Simulation summary

## FeS2O6 [P-1]
r²SCAN+U results
C24: -1.4 GPa
C25: 6.2 GPa
C26: 6.3 GPa
C34: -3.7 GPa
C35: 6.3 GPa
C36: -0.6 GPa

## hcp praseodymium
DFT-r2SCAN results
C11: 46.1 GPa
C12: 17.2 GPa
C13: 11.4 GPa
C33: 33.4 GPa
C44: 11.3 GPa

## Mn2CuGe2 [Pmma]
DFT-r2SCAN results
C11: 200 GPa
C12: 54.0 GPa
C13: 25.5 GPa
C22: 201 GPa
C23: 54.8 GPa
C33: 201 GPa

## NbVFe [Amm2]
DFT-r2SCAN results
C11: 300 GPa
C12: 116 GPa
C13: 116 GPa
C22: 294 GPa
C23: 123 GPa
C33: 295 GPa